Simulation summary

r²SCAN gives BaAl2Ge2 [I4/mmm] an abs. cross section per particle volume (small sphere in water, 400–700 nm) of 14 μm²/μm³ and an abs. cross section per particle volume (small sphere in water, 700–1350 nm) of 4.6 μm²/μm³.
r²SCAN predicts that Ba2Pd6SnSb [C2/m] has an abs. cross section per particle volume (small sphere in water, 400–700 nm) of 20 μm²/μm³ and an abs. cross section per particle volume (small sphere in water, 700–1350 nm) of 6.8 μm²/μm³.
r²SCAN gives Zr2Pd3Cu4 [C2/m] an abs. cross section per particle volume (small sphere in water, 400–700 nm) of 11 μm²/μm³ and an abs. cross section per particle volume (small sphere in water, 700–1350 nm) of 5.2 μm²/μm³.
r²SCAN predicts that SrMgCu [Immm] has an abs. cross section per particle volume (small sphere in water, 400–700 nm) of 33 μm²/μm³ and an abs. cross section per particle volume (small sphere in water, 700–1350 nm) of 4.6 μm²/μm³.
r²SCAN+rVV10 gives Y4RuTe3 [Cmmm] an abs. cross section per particle volume (small sphere in water, 400–700 nm) of 11 μm²/μm³ and an abs. cross section per particle volume (small sphere in water, 700–1350 nm) of 7.4 μm²/μm³.
r²SCAN gives La2Pd9Sn4 [P-3m1] an abs. cross section per particle volume (small sphere in water, 400–700 nm) of 27 μm²/μm³ and an abs. cross section per particle volume (small sphere in water, 700–1350 nm) of 5.1 μm²/μm³.
r²SCAN predicts that CaY3Se4 [I4/mmm] has an abs. cross section per particle volume (small sphere in water, 400–700 nm) of 41 μm²/μm³ and an abs. cross section per particle volume (small sphere in water, 700–1350 nm) of 11 μm²/μm³.
r²SCAN gives PdAg6Au2 [C2/m] an abs. cross section per particle volume (small sphere in water, 400–700 nm) of 35 μm²/μm³ and an abs. cross section per particle volume (small sphere in water, 700–1350 nm) of 1.9 μm²/μm³.
r²SCAN predicts that RhIrO4 [Cmmm] has an abs. cross section per particle volume (small sphere in water, 400–700 nm) of 11 μm²/μm³ and an abs. cross section per particle volume (small sphere in water, 700–1350 nm) of 13 μm²/μm³.
r²SCAN gives Sr2Pd2Sn3 [C2/m] an abs. cross section per particle volume (small sphere in water, 400–700 nm) of 21 μm²/μm³ and an abs. cross section per particle volume (small sphere in water, 700–1350 nm) of 6.8 μm²/μm³.
r²SCAN predicts that Y2AuZn7 [P-4m2] has an abs. cross section per particle volume (small sphere in water, 400–700 nm) of 28 μm²/μm³ and an abs. cross section per particle volume (small sphere in water, 700–1350 nm) of 3.1 μm²/μm³.
r²SCAN predicts that Cu2PdSiS4 [I-42m] has an abs. cross section per particle volume (small sphere in water, 400–700 nm) of 8.1 μm²/μm³ and an abs. cross section per particle volume (small sphere in water, 700–1350 nm) of 20 μm²/μm³.
r²SCAN predicts that Er3Pt2Ga9 [Immm] has an abs. cross section per particle volume (small sphere in water, 400–700 nm) of 12 μm²/μm³ and an abs. cross section per particle volume (small sphere in water, 700–1350 nm) of 4.3 μm²/μm³.
r²SCAN predicts that CaMg3In2 [C2/m] has an abs. cross section per particle volume (small sphere in water, 400–700 nm) of 12 μm²/μm³ and an abs. cross section per particle volume (small sphere in water, 700–1350 nm) of 3.4 μm²/μm³.
r²SCAN predicts that MgIr3B4 [Cmcm] has an abs. cross section per particle volume (small sphere in water, 400–700 nm) of 9.2 μm²/μm³ and an abs. cross section per particle volume (small sphere in water, 700–1350 nm) of 5.3 μm²/μm³.
r²SCAN predicts that SrCa2YRh [P4/mmm] has an abs. cross section per particle volume (small sphere in water, 400–700 nm) of 35 μm²/μm³ and an abs. cross section per particle volume (small sphere in water, 700–1350 nm) of 7.8 μm²/μm³.
r²SCAN gives Y3Mg3PdCuGa [P-6] an abs. cross section per particle volume (small sphere in water, 400–700 nm) of 22 μm²/μm³ and an abs. cross section per particle volume (small sphere in water, 700–1350 nm) of 5.6 μm²/μm³.
r²SCAN gives RuZnP [Pnma] an abs. cross section per particle volume (small sphere in water, 400–700 nm) of 9.9 μm²/μm³ and an abs. cross section per particle volume (small sphere in water, 700–1350 nm) of 4.9 μm²/μm³.
r²SCAN gives W3Ni2N [P4132] an abs. cross section per particle volume (small sphere in water, 400–700 nm) of 9.7 μm²/μm³ and an abs. cross section per particle volume (small sphere in water, 700–1350 nm) of 3.3 μm²/μm³.
r²SCAN predicts that MgInAl [C2/m] has an abs. cross section per particle volume (small sphere in water, 400–700 nm) of 4.1 μm²/μm³ and an abs. cross section per particle volume (small sphere in water, 700–1350 nm) of 1.1 μm²/μm³.
r²SCAN+rVV10 gives GeP [R3m] an abs. cross section per particle volume (small sphere in water, 400–700 nm) of 2.0 μm²/μm³ and an abs. cross section per particle volume (small sphere in water, 700–1350 nm) of 0.05 μm²/μm³.
r²SCAN gives TaCrB2 [Amm2] an abs. cross section per particle volume (small sphere in water, 400–700 nm) of 13 μm²/μm³ and an abs. cross section per particle volume (small sphere in water, 700–1350 nm) of 5.3 μm²/μm³.
r²SCAN+rVV10 predicts that CoTeSe [P3m1] has an abs. cross section per particle volume (small sphere in water, 400–700 nm) of 18 μm²/μm³ and an abs. cross section per particle volume (small sphere in water, 700–1350 nm) of 6.6 μm²/μm³.
r²SCAN predicts that MoNi6Al [P4/mmm] has an abs. cross section per particle volume (small sphere in water, 400–700 nm) of 10 μm²/μm³ and an abs. cross section per particle volume (small sphere in water, 700–1350 nm) of 2.4 μm²/μm³.